When P63/mmc Ru(0001) on Fd-3m YPt2(111) is calculated with r2SCAN+rVV10, the W_sep is 4.26 J/m^2, the d_min (film–substrate) is 2.69 Å and the contact potential difference is 0.21 eV.

When C2/c V2Se9(110) on F-43m GaP(110) is calculated with r2SCAN+rVV10, the W_sep is 0.618 J/m^2, the d_min (film–substrate) is 2.26 Å and the interface dipole is -0.337 eV.